Computed values

fluorite-type PtGa2 (Fm-3m); r2SCAN with the coupling to phonons; Sommerfeld constant γ from r2SCAN: 4.24 mJ/(mol K²)
ScHfN₂ (R3̄m); r2SCAN with the coupling to phonons; Sommerfeld constant γ from r2SCAN: 2.94 mJ/(mol K²)
PrPdAl (P6̄2m); r2SCAN with the coupling to phonons; Sommerfeld constant γ from r2SCAN: 6.19 mJ/(mol K²)